Computed values

crystal & space group & theory & standard deviation of the hydrogen adsorption energy over the BEEF-vdW ensemble [eV] & standard deviation of the sulfur adsorption energy over the BEEF-vdW ensemble [eV] & BEEF-vdW ensemble uncertainty in the adsorption energy difference between H and S [eV] \\
\hline
PdPt8(301) slab & I4/mmm, #139 & the study of adsorption in BEEF-vdW (on RPBE's structures) & 0.09 & 0.30 & 0.23 \\